DFT results

| Crystal | Symmetry | Theory | Result |
|---|---|---|---|
| Pt3GeSe5 | Cm, No. 8 | r²SCAN+rVV10 | unit cell volume 2517 Å³; number of formula units Z 14 |
| MnPSe3 | R-3 | DFT-LDA | unit cell volume (hexagonal axes) 630.4 Å³; number of atoms in the cell 30 |
| K2TeBrF6 | Fm-3m, No. 225 | DFT (PBEsol) | unit cell volume 939.8 Å³; number of atoms in the cell 40 |
| Lu7U2N10 | R-3m, No. 166 | r2SCAN meta-GGA | unit cell volume (hexagonal axes, 57 atoms) 774.6 Å³ |
| In | P6/mmm | DFT (PBE) | unit cell volume 28.06 Å³; number of atoms in the cell 1; volume per atom 28.06 Å³ |
| hexagonal close-packed barium metal | - | r2SCAN meta-GGA | unit cell volume 132.2 Å³; number of atoms in the cell 2 |
| NaSr3NbO6 | R-3c, No. 167 | r2SCAN meta-GGA | unit cell volume (hexagonal axes, 66 atoms) 959.6 Å³; volume per atom 14.54 Å³ |
| Nb(SeO3)F3 | P3, No. 143 | r²SCAN+rVV10 | unit cell volume 112.7 Å³; number of formula units Z 1 |